Simulation summary

Formula; Space group; System; Theory; Result
AlSr2BaO4F; I4/mcm; (110)-plane biaxial strain: -2.4%, cell clamped out of plane; HSE; "average nearest-neighbor distance 2.106 Å; minimum first-shell distance around F 2.513 Å; maximum first-shell F–neighbour separation r_max 3.093 Å"
Al3Cu2Y; P6/mmm; applied [0001]–[11-20] shear of +4.5%; r²SCAN; "average nearest-neighbor distance 2.591 Å; minimum first-shell distance around Cu 2.487 Å; maximum first-shell Cu–neighbour separation r_max 2.582 Å"